According to r2SCAN+rVV10, ScAuSe2 (#166) has a net magnetic moment of 0.00 μB/formula unit.
At the HSE06 level, In2GeTe (#122) shows a net moment per formula unit of 0.00 μB.
According to r²SCAN, Mn5Sr2As4F2 (#115) (remark: the magnetic order is undecided) has a net magnetic moment of 5.00 μB/formula unit.
According to TASK, Mg2Co2Sn (P4/mbm) (remark: other calculations of this phase find no net moment) has a net magnetic moment of 2.49 μB/formula unit.
According to r2SCAN+rVV10, Cd6CuLi3 (#11) has a magnetic moment of 0.00 μB/formula unit.
At the r²SCAN level, Hf16AgC12S8 (P2/m) shows a magnetic moment per formula unit of 0.00 μB.
According to r²SCAN, VMnHf6N2 (#38) (remark: another spin order may be lower) has a net moment of 5.71 μB/formula unit.
At the HSE06 level, Ni2CuAgO4 (#187) (remark: another spin order may be lower) shows a magnetic moment of 2.0 μB/formula unit.
According to GGA-PBEsol, SnLi (#123) has a net magnetic moment of 0.00 μB per formula unit.
At the r²SCAN level, Mg4Mn3CdS4Te4 (Cm) (remark: another spin order may be lower) shows a total spin moment of 15.00 μB per formula unit.
At the PBE+U level, V3FeCaO10 (#2) shows a magnetic moment of 0.00 μB/formula unit.
According to HSE06+D3, epsilon-FeSi (P213) (remark: in its own antiferromagnetic order) has a total spin moment of 0.00 μB per formula unit.
At the r2SCAN+rVV10 level, Li2SiO3 (Ama2) shows a total magnetic moment per formula unit of 0.00 μB.
According to r²SCAN, Ru3Si (I-4) has a magnetic moment of 0.00 μB/formula unit.
According to PBEsol+SOC, Ni2VGe (#139) (remark: another spin order may be lower) has a net magnetic moment of 0.75 μB/formula unit.
According to GGA-PBEsol, NiPtCoCu3 (#99) (remark: another spin order may be lower) has a net magnetic moment of 2.15 μB per formula unit.
At the r²SCAN level, BaSrCaFeO5 (Imm2) (remark: another spin order may be lower) shows a total spin moment of 4.00 μB/formula unit.
According to GGA-PBEsol, Pt2MnMgN (#123) (remark: not the ground state; doubtful) has a magnetic moment per formula unit of 2.97 μB.
According to r²SCAN, SnCoCl4F2 (#2) (remark: another spin order may be lower) has a total spin moment per formula unit of 3.00 μB.
According to r²SCAN, Ba6Mg19In4 (P1) has a total spin moment of 0.85 μB/formula unit.
According to r2SCAN+D3(BJ)-ATM, OsFrF6 (#148) (remark: other calculations of this phase find no net moment) has a net moment per formula unit of 3.00 μB.
At the GGA-PBE level, AgLaSi (#109) shows a magnetic moment of 0.00 μB per formula unit.
According to r2SCAN+rVV10, iron(II,III) oxide (#74) has a total magnetic moment per formula unit of 4.00 μB.
According to r2SCAN+rVV10, Lu(ClO4)3·3H2O (#2) has a net moment of 0.00 μB/formula unit.
At the r2SCAN+rVV10 level, tetragonal potassium superoxide (#139) shows a magnetic moment per formula unit of 1.00 μB.
At the HISS level, CsErS2 (P63/mmc) (remark: not the ground state) shows a magnetic moment per formula unit of 3.0 μB.
According to PW91, Cr2AlGaO6 (R3) (remark: not the ground state) has a net magnetic moment per f.u. of 6.0 μ_B.
According to rVV10, V2SSe2Te (#156) (remark: another spin order may be lower) has a net magnetic moment of 1.96 μB per formula unit.
According to GGA-PBE, SrAsFeSnO6 (R3) (remark: another spin order may be lower) has a magnetic moment per formula unit of 5.0 μB.
According to HSE06, scheelite-type zirconium germanate has a magnetic moment of 0.00 μB per formula unit.
According to HLE16, Ca2NiWO6 (P21/c) (remark: other calculations of this phase find no net moment) has a net moment of 2.0 μB/formula unit.
According to r²SCAN, Ag35La (#187) has a net magnetic moment of 0.00 μB per formula unit.